First-principles data

Calculations on BiSb in R3m with r2SCAN+D4 yield a unit cell volume (hexagonal axes) of 200.6 Å³ and a number of atoms in the cell of 6.
Calculations on YSc2Ge in I-4 with r²SCAN yield a unit cell volume of 769.9 Å³ and a number of formula units Z of 8.
With r²SCAN, we obtain for In₅AlP₃Sb₃ in P3m1 a conventional cell volume of 352.2 Å³ and a number of formula units Z of 1.
With r²SCAN, we obtain for Sr₂Pd₃Ag in R3̄m a unit cell volume (hexagonal axes) of 377.6 Å³, a number of formula units Z of 3 and a volume per atom of 20.98 Å³.
Calculations on LaAuIn in P6̄2m with PET-MAD-S 1.6 (machine-learned potential) yield a volume of the unit cell of 228.8 Å³ and a number of formula units Z of 3.
Calculations on half-Heusler ZrCoBi with SevenNet-0 (machine-learned potential) yield a unit cell volume of 245.1 Å³ and a number of atoms in the cell of 12.
Calculations on KHgCl₃ in Pm3̄m with optB88-vdW yield a unit cell volume (Z = 1) of 151.1 Å³ and a volume per atom of 30.21 Å³.
With revTPSS, we obtain for rutile-type RuO₂ a cell volume of 63.01 Å³ and a number of atoms in the cell of 6.
With r2SCAN+U, we obtain for Cu₃AsO₄ in Pmn2₁ a volume of the unit cell (Z = 2) of 189.0 Å³.
Calculations on HfO2 in Pca21 with PBEsol yield a unit cell volume (Z = 4) of 132.2 Å³ and a volume per atom of 11.02 Å³.
With PBEsol, we obtain for HfN in P63/mmc a cell volume (4 atoms) of 45.54 Å³.
With HSE06, we obtain for ZrAuGe₂ in P4/mmm a volume of the conventional unit cell of 71.08 Å³ and a number of formula units Z of 1.
With r²SCAN, we obtain for Sr₂₁La₆O₂₆ in R3m a cell volume (hexagonal axes, 159 atoms) of 2797 Å³.
With SevenNet-0 (machine-learned potential), we obtain for HfVN2 in P-6m2 a cell volume V (4 atoms) of 40.98 Å³ and a volume per atom of 10.25 Å³.
Calculations on TaRh2Al5 in I4/mmm with PET-OMat-S (machine-learned potential) yield a cell volume of 240.1 Å³, a number of atoms in the cell of 16 and a volume per atom of 15.01 Å³.
With LDA, we obtain for hexagonal MoP a volume of the unit cell of 27.84 Å³, a number of formula units Z of 1 and a volume per atom of 13.92 Å³.
With LDA, we obtain for In3AlP3As in P3m1 a cell volume of 195.9 Å³ and a number of formula units Z of 1.
Calculations on YbIrH3 in Pm-3m with r²SCAN yield a cell volume V of 48.75 Å³ and a number of formula units Z of 1.
With vdW-DF-cx, we obtain for Bi₂Ge₃Se₆ in R3m a volume of the conventional unit cell (hexagonal axes) of 820.7 Å³ and a number of formula units Z of 3.
With MACE-MPA-0 (machine-learned potential), we obtain for CaFe₂SiP in I4mm a unit cell volume of 148.5 Å³, a number of atoms in the cell of 10 and a volume per atom of 14.85 Å³.
Calculations on YAl2InN4 in Pmmm with revPBE yield a unit cell volume of 94.35 Å³ and a number of atoms in the cell of 8.
With PBE, we obtain for TiTaCo₆ in P4/mmm a volume of the unit cell (8 atoms) of 93.82 Å³ and a volume per atom of 11.73 Å³.
With PET-MAD-S 1.6 (machine-learned potential), we obtain for TaVSi₄ in P2 a volume of the unit cell (Z = 3) of 240.6 Å³ and a volume per atom of 13.37 Å³.
With HSE06+D3, we obtain for Li4NbS2Cl3 in P-6m2 a volume of the conventional unit cell of 148.4 Å³ and a number of formula units Z of 1.